Simulation summary

Task: estimate the HSE result for monoclinic ZnCu₂SiSe₂S₂ (No. 5).
Answer: calculated band gap 2.06 eV

Task: estimate the r²SCAN result for stenonite (Sr₂AlCO₃F₅).
Answer: elastic constant (C11) 117 GPa, elastic constant (C12) 61.0 GPa, elastic constant (C13) 45.3 GPa, elastic constant (C22) 89.4 GPa, elastic constant (C23) 22.7 GPa and elastic constant (C33) 163 GPa

Q: What does r²SCAN give for orthorhombic MnCuBi₂S₅ (No. 36)?
A: The density is 5.83 g/cm³.

Task: estimate the r²SCAN result for Sr2Al2Ge2P (C2/m).
Answer: mean Bader charge (Sr) 1.42 e, mean Bader charge (Al) 1.74 e, mean Bader charge (Ge) -2.10 e and mean Bader charge (P) -2.13 e

Task: estimate the HSE06+SOC result for GaAs/In0.4375Al0.4375Ga0.125P on GaAs(001).
Answer: hole barrier from the first layer into the second 0.724 eV, calculated first layer's gap 1.304 eV and calculated second layer's gap 2.164 eV

Task: estimate the HSE result for triclinic K₃NaAg₂SbBi (No. 1).
Answer: density 4.224 g/cm³, mean distance to the nearest neighbour 3.120 Å, lattice constant a 8.332 Å, lattice constant b 9.098 Å and lattice constant c 9.149 Å

Task: estimate the r²SCAN result for ScPt6Al (P4/mmm).
Answer: field gradient Vzz (Sc) 0.22 ×10²¹ V/m², field gradient's asymmetry (Sc) 0.00, quadrupole coupling size (Sc) 1.18 MHz, highest NQR line (Sc) 0.252 MHz, field gradient Vzz (Al) -0.16 ×10²¹ V/m² and field gradient's asymmetry (Al) 0.00

Task: estimate the r²SCAN result for tetragonal Al₄Fe₅ (No. 139).
Answer: density 5.54 g/cm³, energy above competing phases 71 meV/atom, cohesive energy 4.36 eV/atom and states at Fermi level 0.49 per eV per atom

Q: What does r²SCAN give for orthorhombic SnPtMg₂ (No. 36) (remark: metallic, and in good metals electrons carry most of the heat)?
A: The bulk over shear modulus is 2.71, the longitudinal sound speed is 4.06 km/s, the transverse sound speed is 2.02 km/s, the mean sound speed is 2.27 km/s, the Debye temperature is 249 K and the minimum lattice thermal conductivity is 0.61 W/(m K).

Q: What does GGA-PBEsol give for orthorhombic CuNa₂As (No. 63) (-1% uniaxial strain along [001])?
A: The volume is 20.4 Å³ per atom.

Task: estimate the r2SCAN+SOC result for LuCuS2 (Pnma).
Answer: valence spin splitting 0.00 meV, valence spin splitting coefficient α 0.00 eV Å, conduction spin splitting 0.00 meV and conduction spin splitting coefficient α 0.00 eV Å

Task: estimate the r2SCAN with HSE06 band edges result for oxygen-site fluorine in monoclinic W₂GaLiO₈ (No. 13) (site 4g at 0.37 0.38 0.43, in the growth that favours it most).
Answer: formation energy with Fermi level at valence band top (charge +1) -2.52 eV, formation energy with Fermi level at valence band top (charge 0) 1.17 eV and formation energy with Fermi level at valence band top (charge -1) 5.58 eV

Task: estimate the r²SCAN result for monoclinic CuVP₂O₈ (No. 11).
Answer: highest phonon frequency 1246 cm-1, highest longitudinal phonon frequency at gamma 1244 cm-1, mean phonon frequency 493 cm-1, Debye temperature of the mean phonon frequency 947 K, widest phonon gap 139 cm-1 and zero point energy 91.8 meV/atom

Task: estimate the r2SCAN+rVV10 result for RbNiThS3 (Cmcm).
Answer: mean field temperature 29 K, Curie Weiss temperature -23 K, magnon bandwidth 15 meV and fastest magnon speed 9.3 km/s

Task: estimate the r2SCAN+rVV10 result for rhombohedral SiAs₂Te₄ (No. 166).
Answer: states at the Fermi level 0.033 per eV per atom

Q: What does r²SCAN give for tetragonal Sn₂PdNiSr (No. 119)?
A: The field gradient Vzz (Sn) is 12.0 ×10²¹ V/m² and the field gradient's asymmetry (Sn) is 0.16.